Within r2SCAN+rVV10, Cd2SeS (I-42d) is found to have a change of the mean refractive index with pressure of -4.11 10⁻³ per GPa, a largest stress-optic coefficient of 36.6 per TPa, a largest acousto-optic figure of merit for longitudinal sound of 9.80 10⁻¹⁵ s³/kg and a largest Brillouin figure n⁷p²/ρv of 26.0 10⁻⁹ m² s/kg.